DFT results

We ran DFT-r2SCAN on trigonal BiGeSbO6 [P-31c] (at T = 300 K) and found that its lattice thermal conductivity κL in the a direction is 6.9 W m-1 K-1, its lattice thermal conductivity along the b axis is 6.9 W m-1 K-1 and its lattice thermal conductivity along the c axis is 4.9 W m-1 K-1.
When trigonal KMnTc2O8 [P-3m1] is calculated with DFT-r2SCAN, the atomic volume is 16.8 A^3/atom.